## HfTaV2S8 (P2/m), free-standing 2D crystal, 1 layer thick
r2SCAN+D3(BJ) results
cleaving energy: 0.41 J m⁻²

## BaV2F12 (P1), sheet, 2 layers
rVV10 results
cleaving energy: 0.17 J m⁻²

## ScSeCl (Pmmn), free-standing 2D crystal, 1 layer thick
r2SCAN+D3(BJ) results
cleaving energy: 0.26 J m⁻²

## Bi2Se2Te (R3m), sheet, 1 layer
HSE06+D3 results
cleaving energy: 0.25 J m⁻²

## UO2Br (Cmcm), free-standing 2D crystal, number of layers: 2
MACE-MPA-0+D3(BJ) (machine-learned potential) results
cleaving energy: 0.20 J m⁻²

## CaI2 (calcium iodide) (R-3m), free-standing 2D crystal, number of layers: 4
rVV10 results
cleaving energy: 0.24 J m⁻²

## CdSnSeTe (R3m), free-standing 2D crystal, 1 layer thick
r2SCAN+D3(BJ) results
cleaving energy: 0.30 J m⁻²

## ZrWMoS6 (Cm), free-standing 2D crystal, number of layers: 2
HSE06+D3 results
cleaving energy: 0.34 J m⁻²

## RhPCl2 (P3m1), sheet, 2 layers
rVV10 results
cleaving energy: 0.38 J m⁻²

## Pt4S2Se3Te3 (Cm), free-standing 2D crystal, number of layers: 2
rVV10 results
cleaving energy: 0.62 J m⁻²

## HfTaNb2S8 (C2/m), free-standing 2D crystal, number of layers: 2
r2SCAN+D3(BJ) results
cleaving energy: 0.46 J m⁻²

## VTe2H (R3m), free-standing 2D crystal, number of layers: 3
PET-OMat-S+D3(BJ) (machine-learned potential) results
cleaving energy: 0.63 J m⁻²

## RhGaSe3 (P21/m), free-standing 2D crystal, 1 layer thick
HSE06+D3 results
cleaving energy: 0.24 J m⁻²

## SrTl2O2 (R-3m), free-standing 2D crystal, number of layers: 3
r2SCAN+D4 results
cleaving energy: 0.29 J m⁻²

## TiSn4S5Se5 (Cm), sheet, 1 layer
r2SCAN+rVV10 results
cleaving energy: 0.27 J m⁻²

## Mo4Se7S (R3m), sheet, 2 layers
rev-vdW-DF2 results
cleaving energy: 0.35 J m⁻²

## PdNb2Te6 (C2/m), free-standing 2D crystal, 1 layer thick
rVV10 results
cleaving energy: 0.47 J m⁻²

## InGaSe2 (Pmma), sheet, 1 layer
r2SCAN+D3(BJ) results
cleaving energy: 0.25 J m⁻²

## 14H-lead iodide (P3m1), free-standing 2D crystal, number of layers: 3
rVV10 results
cleaving energy: 0.26 J m⁻²

## BaSbSe2F (P21/c), free-standing 2D crystal, number of layers: 2
r2SCAN+D3(BJ) results
cleaving energy: 0.34 J m⁻²

## CaGe2As2 (R-3m), sheet, 1 layer
r2SCAN+rVV10 results
cleaving energy: 0.79 J m⁻²

## InS (indium monosulfide) (R-3m), free-standing 2D crystal, number of layers: 4
HSE06+D3 results
cleaving energy: 0.20 J m⁻²

## WSSe (Pnnm), free-standing 2D crystal, number of layers: 3
r2SCAN+D3(BJ) results
cleaving energy: 0.48 J m⁻²

## AsP (R-3m), sheet, 3 layers
rVV10 results
cleaving energy: 0.51 J m⁻²